Calculated properties

tetragonal Ti4TaAl5 (P4/mmm)
functional: LDA
unit cell volume: 155.1 Å³
number of atoms in the cell: 10
volume per atom: 15.51 Å³

rhombohedral Li2TaNbRh2In2 (R3m)
functional: r²SCAN
volume of the conventional unit cell (hexagonal axes): 376.3 Å³
number of formula units Z: 3

rock-salt cadmium telluride (Fm-3m)
functional: GGA-PBE
cell volume (8 atoms): 230.0 Å³

orthorhombic ScPt2Si (Cmcm)
functional: HSE06
cell volume: 252.7 Å³
number of formula units Z: 4